First-principles data

With r²SCAN+U, we obtain for BiLu3Mo2O12 (P2/c) a unit cell volume of 441.7 Å³ and a number of formula units Z of 2. With DFT-PBEsol, we obtain for GaKTe2 (I-42d) a unit cell volume of 562.9 Å³, a number of formula units Z of 4 and a volume per atom of 35.18 Å³. With DFT (LDA), we obtain for Ca2Cu3Ga (R-3m) a unit cell volume (hexagonal axes) of 298.5 Å³ and a number of atoms in the cell of 18. Calculations on Ga3Ta2Zn (R-3m) with PET-MAD-S 1.6 (machine-learned potential) yield a unit cell volume (hexagonal axes) of 269.9 Å³ and a number of atoms in the cell of 18. With r²SCAN+rVV10, we obtain for Cl4OU (I4/m) a unit cell volume of 315.4 Å³ and a number of formula units Z of 2. Calculations on Cd4S3Se (P-43m) with vdW-DF2 yield a unit cell volume of 232.2 Å³, a number of formula units Z of 1 and a volume per atom of 29.02 Å³. Calculations on Pd5Sn (Cmmm) with DFT-r2SCAN yield a unit cell volume (12 atoms) of 187.4 Å³. Calculations on Au2Ga2SSe3 (Cm) with DFT-r2SCAN yield a unit cell volume of 416.0 Å³ and a number of formula units Z of 2. Calculations on 1T-FeI2 with DFT-PBEsol yield a unit cell volume of 88.32 Å³ and a number of formula units Z of 1. Calculations on SiW (P213) with OFR2 yield a unit cell volume (8 atoms) of 114.2 Å³. Calculations on Ge2Hf4N3 (P63/mmc) with DFT-r2SCAN yield a unit cell volume (18 atoms) of 255.1 Å³. Calculations on Br12K5V3 (P-62m) with r²SCAN+U+rVV10 yield a unit cell volume of 593.2 Å³, a number of atoms in the cell of 20 and a volume per atom of 29.66 Å³.